First-principles data

At the DFT (r2SCAN) level, Li₄CuTeO₆ (space group C2) shows a net magnetic moment of 0.0 μB/atom.